Computed values

hexagonal TiVB₄ (No. 191); the RPA on the bulk modulus (on r2SCAN's orbitals); bulk modulus by the RPA: 266 GPa